Computed values

Task: estimate the r2SCAN result for InGeO3 (P-31m).
Answer: linear pressure coefficient of E_g 73.7 meV/GPa, theoretical volumetric deformation potential of the energy gap -8.32 eV, theoretical hydrostatic deformation potential of the lowest direct gap (dE/d ln V) -9.74 eV and B 113 GPa

Q: What does r2SCAN+rVV10 give for TaMn2S6 (C2/m)?
A: The highest phonon frequency ω_max is 398 cm⁻¹, the phonon band center is 229 cm⁻¹, the Debye temperature θ_D from the average phonon frequency is 439 K, the width of the widest forbidden frequency range between phonon bands is 12 cm⁻¹, the zero-point vibrational energy is 42.5 meV/atom and the specific heat at constant volume at 298 K is 0.414 J g⁻¹ K⁻¹.

Task: estimate the r2SCAN+U result for CrSc2ZnO6 (P2_1/c).
Answer: volume 10.4 Å³/atom

Q: What does r2SCAN give for Np3RbCs4O12 (Immm)?
A: The E_hull is 19 meV/atom, the cohesive energy of the solid is 5.20 eV atom⁻¹, the ρ_calc is 6.82 g/cm^3 and the spin-orbit-corrected formation energy per atom is -2.695 eV atom⁻¹.

Q: What does r2SCAN give for a-HfO2–Y2O3 (77.3 mol% HfO2, 22.7 mol% Y2O3) (remark: a learned potential made the glass)?
A: The static dielectric constant is 19.951.

Task: estimate the r2SCAN result for ZrZnIn (C2/m).
Answer: unscreened Drude plasma energy 3.89 eV, minimum unscreened ħω_p over polarizations 3.25 eV, energy of the lowest plasmon mode 14.07 eV, solar energy absorption of an opaque layer 48 %, visible light transmittance of a 10 nm film 29 % and spectral width of the indefinite-permittivity range 0.00 eV

Q: What does r2SCAN+rVV10 give for the CdMg2Te3 (33-1) surface (Cc) (CdMg2Te3-terminated, with CdMg2Te3 beneath, from the bulk band edges)?
A: The surface ionisation energy is 5.95 eV.

Q: What does r2SCAN give for AlGaAg2S4 (I-4)?
A: The position of the strongest infrared absorption band is 433 cm⁻¹, the IR intensity of the most intense mode is 899 km/mol, the total IR intensity is 2562 km/mol and the largest ω_LO among the polar modes is 464 cm⁻¹.